formula	symmetry	method	result
URh2Ge2	Fmmm	HSE06	net moment 0.00 μB per atom
monoclinic Rb2AgPa2Se6	C2/m, #12	r2SCAN+rVV10 shifted to the HSE06 gap	refractive index at 589 nm (perpendicular to the ab plane) 2.41; refractive index at 589 nm (along b) 2.41; refractive index at 589 nm (along a) 2.91